First-principles data

1. CaMgAg2 [R-3m]: r²SCAN reflectance (λ = 450 nm) 72 %, reflectance (λ = 550 nm) 82 %, reflectance (λ = 633 nm) 80 %, reflectance (λ = 650 nm) 79 %
2. Ru2Ir [Cm]: r²SCAN reflectance (λ = 450 nm) 72 %, reflectance (λ = 550 nm) 69 %, reflectance (λ = 633 nm) 66 %, reflectance (λ = 650 nm) 66 %
3. Pt5Ge [C2/m]: r²SCAN reflectance (λ = 450 nm) 57 %, reflectance (λ = 550 nm) 63 %, reflectance (λ = 633 nm) 65 %, reflectance (λ = 650 nm) 65 %
4. ScMnNi [Imma]: r²SCAN reflectance (λ = 450 nm) 50 %, reflectance (λ = 550 nm) 54 %, reflectance (λ = 633 nm) 59 %, reflectance (λ = 650 nm) 60 %
5. YPd3 [P63/mmc]: r²SCAN reflectance (λ = 450 nm) 52 %, reflectance (λ = 550 nm) 48 %, reflectance (λ = 633 nm) 47 %, reflectance (λ = 650 nm) 46 %
6. Cu2PSe4 [I-42m]: r²SCAN reflectance (λ = 450 nm) 23 %, reflectance (λ = 550 nm) 22 %, reflectance (λ = 633 nm) 24 %, reflectance (λ = 650 nm) 22 %
7. Bi3P [R3m]: r²SCAN+rVV10 reflectance (λ = 450 nm) 75 %, reflectance (λ = 550 nm) 73 %, reflectance (λ = 633 nm) 68 %, reflectance (λ = 650 nm) 67 %
8. Au2SnBi [R-3m]: r²SCAN reflectance (λ = 450 nm) 84 %, reflectance (λ = 550 nm) 82 %, reflectance (λ = 633 nm) 80 %, reflectance (λ = 650 nm) 80 %
9. LaPdPt3B [P6/mmm]: r²SCAN reflectance (λ = 450 nm) 56 %, reflectance (λ = 550 nm) 57 %, reflectance (λ = 633 nm) 56 %, reflectance (λ = 650 nm) 56 %
10. RhPdSb4 [P21/c]: r²SCAN reflectance (λ = 450 nm) 58 %, reflectance (λ = 550 nm) 61 %, reflectance (λ = 633 nm) 59 %, reflectance (λ = 650 nm) 59 %
11. YSc4Cu5 [P4/mmm]: r²SCAN reflectance (λ = 450 nm) 30 %, reflectance (λ = 550 nm) 41 %, reflectance (λ = 633 nm) 46 %, reflectance (λ = 650 nm) 47 %
12. Sc4Mg3Pt [P4/mmm]: r²SCAN reflectance (λ = 450 nm) 51 %, reflectance (λ = 550 nm) 52 %, reflectance (λ = 633 nm) 53 %, reflectance (λ = 650 nm) 54 %